First-principles data

At the r2SCAN level, CaP$_2$N$_4$ (Cc, no. 9) shows a m$_h$* (11° from a*) of 0.53 m_e, a b-axis hole mass m$_h$,b of 4.2 m_e and a hole mass 11° off the c-axis of 7.6 m_e.